ClPSe [P3m1] by r2SCAN+D3(BJ) => unit-cell volume 66.00 Å³, number of formula units Z 1, volume per atom 22.00 Å³